DFT results

DyZr3Ir2 (Fd-3m) was studied in r²SCAN (remark: 4f moments left out), where its net moment equals 0.00 μB/atom.

Experiment gives FeNi3 (Pm-3m) a saturation moment per atom of 1.2 μB (Cu3Au type, 0 K, ordered state). Within r²SCAN, L12 FeNi₃ (No. 221) is found to have a net moment of 1.33 μB/atom.

Within OFR2, rhombohedral Y-Ti-Co compound Y₃TiCo₈ (No. 160) (2.5 GPa) (remark: doubtful) is found to have a net moment of 0.56 μB/atom.

Within HSE06, monoclinic Au₂Ni₂TeO₆ (No. 12) (remark: not the ground state) is found to have a net moment of 0.36 μB/atom.

Within r²SCAN, pyrite-type RuO₂ is found to have a net moment of 0.00 μB/atom.

Within r²SCAN, monoclinic cobalt boride Co₄B₃ (No. 15) is found to have a net moment of 0.00 μB/atom.

The (100) surface of Fe3S (I-4) (8.9 Å film) was studied in HISS, where its net moment equals 2.15 μB/atom.

Within r²SCAN, HoPt4 (Cmmm) (remark: 4f moments left out) is found to have a net moment of 0.00 μB/atom.

monoclinic MgVP₂O₇ (No. 5) was studied in r2SCAN+U, where its net moment equals 0.00 μB/atom.

Within r²SCAN, triclinic Mn-Sn compound MnSn₃ (No. 2) (remark: the magnetic order is undecided) is found to have a net moment of 0.00 μB/atom.

triclinic C₁₀H₁₇Cl₄N₃V (No. 2) was studied in r2SCAN+rVV10, where its net moment equals 0.00 μB/atom.

orthorhombic magnesium cobalt arsenide MgCoAs (No. 62) was studied in r²SCAN, where its net moment equals 0.00 μB/atom.

tetragonal Fe-Pt-Ni compound FePt₂Ni (No. 123) (strained +4.5% in shear between [110] and [001]) was studied in r²SCAN, where its net moment equals 1.28 μB/atom.

Within r2SCAN-L, TiRhCoCu (F-43m) is found to have a net moment of 0.14 μB/atom.

Pb2TiVO6 (I4mm) was studied in r2SCAN+rVV10, where its net moment equals 0.00 μB/atom.

orthorhombic yttrium molybdenum nitride YMoN₃ (No. 33) was studied in r2SCAN+rVV10, where its net moment equals 0.00 μB/atom.